Computed values

Crystal; Symmetry; Method; Remark; Result
Rb2GeBr4; I4/mmm; GGA-PBEsol; -; unit cell volume (Z = 2) 503.0 Å³
TiWS3Se; P3m1; PBE+D3(BJ); -; "unit cell volume (Z = 1) 110.4 Å³; volume per atom 18.40 Å³"
Ti3TlN; Pm-3m; GGA-PBE; -; "unit cell volume 74.70 Å³; number of formula units Z 1"
LiZrPdIn; P4/nmm; r²SCAN; -; "unit cell volume 148.3 Å³; number of atoms in the cell 8"
Rb6Ti7Te14; R3; r²SCAN; -; "unit cell volume (hexagonal axes) 2642 Å³; number of formula units Z 3"
PtNiAl4; I422; RPBE; -; unit cell volume (12 atoms) 185.9 Å³
Y3Rh2AuZn3; P-62m; r²SCAN; -; unit cell volume (9 atoms) 174.2 Å³
Al7P2NSb4; R3m; r²SCAN; -; unit cell volume (hexagonal axes, 42 atoms) 1004 Å³
Li4ZnCd3As4; P-43m; PBE+D3(BJ)+U; -; "unit cell volume 229.2 Å³; number of formula units Z 1"
F; Cmce; MACE-MPA-0+D3(BJ) (machine-learned potential); doubtful: it relaxed to a cell whose proportions differ from the given one's by over 8%; "unit cell volume 149.1 Å³; number of atoms in the cell 8"
ZB indium monophosphide; -; LDA; -; "unit cell volume (Z = 4) 198.5 Å³; volume per atom 24.82 Å³"
Al2VO3(OH)3; P212121; r2SCAN+U+rVV10; -; "unit cell volume 353.8 Å³; number of formula units Z 4"
TiSe2; P42/nmc; GFN1-xTB (tight binding); doubtful; unit cell volume (Z = 2) 117.1 Å³
C15 LaPt2; Fd-3m; revPBE; -; "unit cell volume 493.7 Å³; number of atoms in the cell 24"
CdCu2ZnO4; Cmmm; r²SCAN; -; "unit cell volume 166.4 Å³; number of formula units Z 2; volume per atom 10.40 Å³"
Pd4Pb5; R-3m; r²SCAN; -; unit cell volume (hexagonal axes, 27 atoms) 634.8 Å³